Compound & Space group & Functional & Calculated smallest direct gap [eV] & measured \\
\hline
akimotoite (MgSiO3) & R-3 & HSE06@PBE & 8.083 & MgSiO3 (enstatite, Pbca): band gap 8.8 eV (300 K, normal-incidence specular reflectance) \\